| crystal | space group | case | functional | result |
|---|---|---|---|---|
| β-Ni3Sb | Fm-3m, no. 225 | antimony-121 Mössbauer spectra | DFT-r2SCAN | Sb Mössbauer isomer shift with respect to InSb 3.57 mm/s; antimony nuclear quadrupole coupling e²Qq 0.00 mm/s |
| MgNiSb | Pnma | 121Sb Mössbauer spectrum | DFT-r2SCAN | Sb Mössbauer isomer shift with respect to InSb 1.80 mm/s; antimony nuclear quadrupole coupling e²Qq 1.83 mm/s; Vzz(Sb) -4.18 ×10²¹ V/m²; asymmetry parameter of the electric field gradient at Sb 0.23 |
| La2Pt3Sb | Fmmm, no. 69 | antimony-121 Mössbauer spectra | DFT-r2SCAN | Sb Mössbauer isomer shift with respect to InSb 1.42 mm/s; antimony nuclear quadrupole coupling e²Qq 6.28 mm/s; Vzz(Sb) -14.3 ×10²¹ V/m²; asymmetry parameter of the electric field gradient at Sb 0.06 |
| CoSbSe3 | Pnma, no. 62 | antimony-121 Mössbauer spectra | r2SCAN+rVV10 | Sb Mössbauer isomer shift with respect to InSb -5.25 mm/s; antimony nuclear quadrupole coupling e²Qq 8.38 mm/s; Vzz(Sb) -19.1 ×10²¹ V/m²; asymmetry parameter of the electric field gradient at Sb 0.22 |
| TlV2SbO8 | Pnma, no. 62 | antimony-121 Mössbauer spectra | DFT-r2SCAN | Sb Mössbauer isomer shift with respect to InSb 8.99 mm/s; antimony nuclear quadrupole coupling e²Qq -0.54 mm/s; Vzz(Sb) 1.24 ×10²¹ V/m²; asymmetry parameter of the electric field gradient at Sb 0.25 |
| BaRh2Sb | R-3m, no. 166 | antimony-121 Mössbauer spectra | r2SCAN+rVV10 | Sb Mössbauer isomer shift with respect to InSb 2.44 mm/s; antimony nuclear quadrupole coupling e²Qq -3.69 mm/s; Vzz(Sb) 8.41 ×10²¹ V/m²; asymmetry parameter of the electric field gradient at Sb 0.00 |
| In2BiSb | P-4m2, no. 115 | antimony-121 Mössbauer spectra | r2SCAN+rVV10 | Sb Mössbauer isomer shift with respect to InSb 0.22 mm/s; antimony nuclear quadrupole coupling e²Qq 0.29 mm/s; Vzz(Sb) -0.66 ×10²¹ V/m²; asymmetry parameter of the electric field gradient at Sb 0.00 |
| YRhSb | Pnma, no. 62 | antimony-121 Mössbauer spectra | DFT-r2SCAN | Sb Mössbauer isomer shift with respect to InSb 2.34 mm/s; antimony nuclear quadrupole coupling e²Qq -3.48 mm/s; Vzz(Sb) 7.93 ×10²¹ V/m²; asymmetry parameter of the electric field gradient at Sb 0.18 |